Calculations on RuNiAg2 [Fm-3m, cubic] with LDA yield a DOS near EF (about ±0.2 eV) of 0.754 states/eV per atom, a mean Fermi speed of 2.569 10⁵ m/s, a spin polarisation in the vicinity of the Fermi level of -43.95 % and a highest spin magnetic moment among all atomic sites of 1.419 μB.

With r2SCAN+rVV10 and r2SCAN, we obtain for Tl4O3 [P21/m, monoclinic] a frequency of the most intense IR-active phonon of 188 cm-1, an IR intensity of the most intense mode of 1342 km/mol, an IR intensity summed over all modes of 6015 km/mol and a frequency of the highest polar LO mode of 429 cm-1.

With vdW-DF-cx, we obtain for MoIr3Co2 [P-1] a magnetic moment per atom of 0.29 μ_B/atom.

With r²SCAN, we obtain for BiRuSbO6 [P-31c, trigonal] an antiferromagnetic ordering temperature of 110 K, a TMF of 134 K, a Weiss temperature of 20 K, an energy width of the spin-wave spectrum of 45 meV and a maximum magnon velocity v_max of 13 km s⁻¹.